r2SCAN predicts that TiVMn2As4 [#10] has a log moment slope with log volume of 1.21 and a hydrostatic bulk modulus of 86.5 GPa.

r2SCAN gives Y9Mg4Ir [#194] an electrons per atom (filled shells, Y 4d) of 2.1, a band centre from the Fermi level (filled shells, Y 4d) of -1.17 eV, an electrons per atom (filled shells, Ir 5d) of 8.1 and a band centre from the Fermi level (filled shells, Ir 5d) of -3.02 eV.

r2SCAN predicts that IrZn3 [#139] has an energy of formation of -0.26 eV per atom.

r2SCAN predicts that K2C2O4·H2O [#15] has a rms displacement at 298 K (C, a) of 0.147 Å, a rms displacement at 298 K (C, b) of 0.130 Å, a rms displacement at 298 K (C, c) of 0.123 Å, a rms displacement at 298 K (O, a) of 0.180 Å, a rms displacement at 298 K (O, b) of 0.152 Å and a rms displacement at 298 K (O, c) of 0.155 Å.

HSE06 predicts that MnPaP2N6 [#15] has a theoretical least direct gap of 2.35 eV and a theoretical band gap with spin-orbit coupling of 2.20 eV.

rev-vdW-DF2 predicts that ordered Cs0.5Li0.5Sn2Cl5 [#97] (remark: doubtful: it includes the strain energy of another functional's geometry) has an energy of formation of -1.36 eV per atom.

PBEsol gives Rb2SnH6 [#164] (remark: without LO-TO splitting) a top optical phonon of 1531 cm⁻¹.

HSE06 predicts that C5H7N3 [#19] has a theoretical band gap of 4.30 eV.